First-principles data

Crystal & Space group & Functional & Remark & Result \\
\hline
Na5InSe2S2 & P2_1 & PET-OMat-S (machine-learned potential) & - & cell volume (Z = 2) 514.1 Å³ \\
ordered Sr0.5Ca0.5Ru2As2 & Cmmm & DFT (r2SCAN) & - & cell volume 378.4 Å³; number of atoms in the cell 20; volume per atom 18.92 Å³ \\
RbPbTlBr6 & P312 & DFT (PBEsol) & - & cell volume (9 atoms) 354.3 Å³; volume per atom 39.37 Å³ \\
Ru3As2 & P-3m1 & hybrid DFT (HSE06) & - & cell volume (Z = 1) 74.73 Å³; volume per atom 14.95 Å³ \\
SrLiSn & P6_3/mmc & TPSS & - & cell volume (Z = 4) 343.5 Å³; volume per atom 28.63 Å³ \\
Ga3AlP3Sb & Pmm2 & DFT (r2SCAN) & - & cell volume 178.0 Å³; number of formula units Z 1 \\
Pt6AuSb & Fm-3m & DFT (LDA) & - & cell volume (32 atoms) 501.6 Å³ \\
LaY2PdAg2 & P4/mmm & DFT (PBEsol) & - & cell volume 139.1 Å³; number of formula units Z 1 \\
MoCoGe & Pnma & DFT (PBEsol) & - & cell volume 156.9 Å³; number of atoms in the cell 12; volume per atom 13.08 Å³ \\
ZrAsSe & Immm & DFT (PBEsol) & - & cell volume 238.4 Å³; number of atoms in the cell 12 \\
ordered ScNbSn0.75Ge0.25 & I4mm & HSE12s+SOC & - & cell volume (24 atoms) 500.6 Å³ \\
IrAl5 & Pmmm & hybrid DFT (HSE06) & - & cell volume (Z = 1) 90.30 Å³ \\
Cu3S2 & R32 & DFT (PBEsol) & - & cell volume (hexagonal axes, 15 atoms) 218.7 Å³ \\
CoRhP & P4/nmm & DFT (r2SCAN) & - & cell volume (6 atoms) 70.86 Å³; volume per atom 11.81 Å³ \\
Ir3RhP8 & P1 & DFT (r2SCAN) & - & cell volume 182.9 Å³; number of atoms in the cell 12; volume per atom 15.24 Å³ \\
CdSe & P6_3/mmc & PET-OMat-S (machine-learned potential) & - & cell volume (Z = 2) 96.25 Å³; volume per atom 24.06 Å³ \\
RhNiTi2Al4 & Imm2 & DFT (r2SCAN) & - & cell volume (Z = 4) 459.1 Å³; volume per atom 14.35 Å³ \\
In2Ga3P3As2 & Cm & DFT (PBE) & - & cell volume 482.5 Å³; number of formula units Z 2 \\
Ti4Cr2InGe & P-4m2 & DFT (r2SCAN) & - & cell volume (8 atoms) 131.3 Å³; volume per atom 16.41 Å³ \\
antifluorite Mg2Ge & Fm-3m & DFT (PBEsol) & - & cell volume (Z = 4) 257.8 Å³ \\
SrAuAl2Ge & I4mm & PET-OMAD-S (machine-learned potential) & - & cell volume (Z = 2) 205.2 Å³ \\
CsY3Bi2Se2 & R-3m & r2SCAN+rVV10 & - & cell volume (hexagonal axes) 765.1 Å³; number of formula units Z 3 \\
ordered Mg0.4Zn0.6S & Imm2 & DFT (r2SCAN) & - & cell volume (20 atoms) 415.4 Å³ \\
AgSeO3 & P2_1/m & DFT (r2SCAN) & - & cell volume (Z = 4) 249.1 Å³ \\
BaY2O4 & Cmcm & DFT (PBEsol) & - & cell volume 432.5 Å³; number of formula units Z 4 \\
Se2Br & C2/m & SevenNet-l3i5+D3(BJ) (machine-learned potential) & doubtful: it relaxed to a cell whose proportions differ from the given one's by over 8% & cell volume 307.0 Å³; number of atoms in the cell 12 \\
fluorite-type SrCl2 & Fm-3m & DFT (PBE) & - & cell volume 348.8 Å³; number of formula units Z 4 \\
HfTi2O6 & Pbcn & hybrid DFT (HSE06) & - & cell volume 374.8 Å³; number of formula units Z 4; volume per atom 10.41 Å³ \\
BaBi2Nb2O9 & Cmc2_1 & DFT (r2SCAN) & - & cell volume 804.2 Å³; number of formula units Z 4 \\
Ba2Ir & P-3m1 & DFT (PBE) & - & cell volume 133.8 Å³; number of atoms in the cell 3 \\
CaZnRuSi2 & I-4m2 & MACE-MPA-0 (machine-learned potential) & - & cell volume (Z = 2) 169.6 Å³ \\
zinc-blende AlAs & F-43m & SCAN & - & cell volume 182.4 Å³; number of formula units Z 4 \\